LAK predicts that W₆MoTa [P4/mmm] (remark: doubtful: the k-mesh, or the interpolation on it, may be too coarse) has a density of states within about 0.2 eV of the Fermi energy of 0.321 states/eV per atom. r2SCAN predicts that AuMg₄Y₅ [P4/mmm] has a maximum ρλ over the transport axes of 22.6 ×10⁻¹⁶ Ω m² and a current spin polarisation P of -8 %. PBEsol+DMFT gives Co₁₀TiNb [R-3] a theoretical band gap E_g of 0.00 eV. r2SCAN+rVV10 gives SnMg₂Cs₂Te₄ [C2/m] a Cs 5p orbital occupancy per atom of 6.0, a mean energy of the filled cesium 5p states measured from the valence band edge of -9.11 eV, a Sn 5s orbital occupancy per atom of 2.0, a mean energy of the filled tin 5s states measured from the valence band edge of -5.67 eV, a Sn 5p orbital occupancy per atom of 1.9 and a Te 5s orbital occupancy per atom of 1.8. HSE06 gives RhMnP(010) surface [Pnma] (7.2 Å film) a vacuum work function of 4.44 eV. rMS-RPBEl gives AsTe₂ [P-3m1] a density of states within about 0.2 eV of the Fermi energy of 0.602 states/eV per atom and a mean carrier speed at the Fermi energy of 10.12 10⁵ m/s. r2SCAN gives UPb₂Li₃S₆ [C2/m] a total magnetic moment per atom of 0.00 Bohr magnetons per atom. r2SCAN predicts that InPt₃Mg₃ [R-3m] has a DOS(E_F) of 0.41 per eV per atom. PBEsol gives alpha-MoGe₂ a mass per unit volume of 8.63 g/cm^3, an energy relative to competing phases of -130 meV/atom and a Fermi-level density of states of 0.13 per eV per atom. As measured, MoGe2 (β, MoSi2 type, I4/mmm) has a density of 8.91 g/cm³ (calculated from X-ray cell). r2SCAN gives Sc₆C₂NS₃ [C2/m] an unscreened intraband plasma energy of 3.48 eV, a smallest principal Drude plasma energy ħω_p of 3.16 eV, a lowest plasmon excitation energy of 1.16 eV, a width of the transparency window above the plasmon of 0.59 eV, an α_s (opaque sample) of 65 % and a T_vis of a 10 nm film of 46 %. HSE06 gives Au₂NiF₈ [C2] a theoretical band gap E_g of 3.91 eV. r2SCAN+rVV10 gives Li(110)/Ag(110), lattice match 4 an ideal work of separation of 1.81 J m-2, a shortest interfacial contact distance of 2.59 Å and a contact potential difference of -1.00 eV. r2SCAN predicts that Sn₂Hf₆ScN₆(0001) surface [P-3m1] has a surface energy σ of 0.41 J m-2. r2SCAN gives Al₅Pd₆ [Immm] a Bader partial charge averaged over Pd sites of -1.54 e and a Bader partial charge averaged over Al sites of 1.85 e. PBEsol gives In₂Zn₂Mg₂Sr(11-20) surface [R-3m] (4.6 Å film) (remark: doubtful) a density of states within about 0.2 eV of the Fermi energy of 0.646 states/eV per atom. r2SCAN predicts that InZnIrLa₂ [P2₁/m] has a lanthanum 5d density of states at the Fermi energy per eV per lanthanum atom of 0.62, a lanthanum 4f density of states at the Fermi energy per eV per lanthanum atom of 0.079, an iridium 5d density of states at the Fermi energy per eV per iridium atom of 0.31, a zinc 3d density of states at the Fermi energy per eV per zinc atom of 0.012, an indium 5s density of states at the Fermi energy per eV per indium atom of 0.018 and an indium 5p density of states at the Fermi energy per eV per indium atom of 0.70. r2SCAN predicts that Al₂SrSi₂O₈ [C2/c] has an energy spacing of the two uppermost valence bands of 0.00 eV. r2SCAN predicts that Sm [Fm-3m] has a DOS(E_F) of 1.24 per eV per atom. HSE06 + spin-orbit coupling predicts that negative charge carriers (e⁻) in CuAgBa₂S₂F₂ [P-4m2] has a S at carrier concentration 1e+18 cm⁻³ and T = 600 K of -462 μV/K, a S at carrier concentration 1e+19 cm⁻³ and T = 600 K of -268 μV/K and a S at carrier concentration 1e+20 cm⁻³ and T = 600 K of -104 μV/K. SG4 gives TlRb₂KCl₆ [R-3] an elastic Debye temperature θ_D of 125.8 K. r2SCAN gives FeSc₃B₇ [Cmcm] a scandium 3d density of states at the Fermi energy per eV per scandium atom of 0.48, an iron 3d density of states at the Fermi energy per eV per iron atom of 0.61 and a boron 2p density of states at the Fermi energy per eV per boron atom of 0.069. r2SCAN predicts that In₂Zn₃Pt₂ [P6₃/mmc] has a nearest-neighbour bond length d(Pt–Zn) of 2.51 Å, a nearest-neighbour spacing d(Zn–Zn) of 2.53 Å and a nearest-neighbour bond length d(Pt–In) of 2.75 Å. r2SCAN gives pyroxene-type GaBiO₃(012) surface a surface energy σ of 0.65 J m-2. r2SCAN predicts that Sc6Ge2AsTe3 [C2/m] has an elastic tensor component C11 of 158 GPa, an elastic tensor component C12 of 29.9 GPa, an elastic tensor component C13 of 35.0 GPa, an elastic tensor component C22 of 139 GPa, an elastic tensor component C23 of 57.7 GPa and an elastic tensor component C33 of 132 GPa. PBEsol gives WO₃ [P-42₁m] (+3% shear strain between [110] and [001]) (remark: doubtful) a directional harmonic mean hole mass ⟨1/m_h*⟩⁻¹ of 1.669 m₀. r2SCAN+rVV10 predicts that Bi₂MgLa [P4/nmm] has a G-modulus of 27 GPa and a modulus of elasticity of 69 GPa. r2SCAN+rVV10 predicts that Li2TlSbCl6 [R-3] has a formation energy from the elements of -1.49 eV per atom. r2SCAN predicts that Ni7Ag2 [P-62m] (on the lattice of Ni7Cu2) has a total magnetic moment per atom of 0.49 Bohr magnetons per atom. dielectric-dependent PBE0 predicts that amorphous Sn0.7La0.3O1.85 on 4H-SiC (remark: a learned potential made the glass) has a theoretical insulator band gap of 3.846 eV. LDA predicts that La₂Mg₂Sb₂N [I4/mmm] has a density of states within about 0.2 eV of the Fermi energy of 0.339 states/eV per atom. r2SCAN gives MgCdZn2O4 [I-42m] a G-modulus of 35.0 GPa, a modulus of elasticity of 96.3 GPa, a ν of 0.38, a mass per unit volume of 5.39 g/cm^3, a bulk modulus −V(∂P/∂V) of 131 GPa and an A_U of 2.1. r2SCAN+U+rVV10 gives Cu₃ZnO₆H₆Cl₂ [P-3m1] a mean-field transition temperature T_MF of 16 K, a Weiss constant θ of 16 K and a spin wave (SW) bandwidth W_SW of 16 meV. Experimentally, Cu3ZnO6H6Cl2 (herbertsmithite, R-3m) has a Curie-Weiss temperature of -300 K.